r2SCANh run on BrF₃₂K₁₅N₁₆O₁₆ in P1 finished: unit-cell volume (Z = 1) = 1278 Å³
MACE-MPA-0 (machine-learned potential) run on In in P6₃/mmc finished: unit-cell volume = 54.80 Å³, number of atoms in the cell = 2
SevenNet-l3i5 (machine-learned potential) run on Ag₂BInS₄ in I4̄ finished: unit-cell volume (Z = 2) = 333.2 Å³
PET-OMat-S (machine-learned potential) run on Au₃CuIn₃Ni₃ in P3m1 finished: unit-cell volume = 173.4 Å³, number of formula units Z = 1